Computed values

Compound & Space group & System & Functional & Result & experiment \\
\hline
CsCl-type MgRh & - & - & PBEsol & Poisson's ratio (Hill average) 0.288; longitudinal speed of sound in a polycrystal 5.439 km/s; transverse speed of sound in a polycrystal 2.970 km/s; elastic Debye temperature 403.1 K & - \\
hcp Ag & P6$_3$/mmc, No. 194 & +0.5% biaxial strain in the (0001) plane & PBEsol & lowest optical phonon at the zone centre (negative if imaginary) 74.36 cm⁻¹; resistivity from phonons at 300 K (in the basal plane) 2.129 μΩ cm; resistivity from phonons at 300 K (along c) 1.957 μΩ cm; electron-phonon coupling constant λ 0.146; electrons' mean free path at 300 K 42.36 nm & unstrained Ag (Fm-3m): resistivity 1.6 μΩ cm (bulk), resistivity 1.61 μΩ cm (bulk), electron–phonon coupling constant 0.1 (empirical, from tunnelling, Tc and specific heat) \\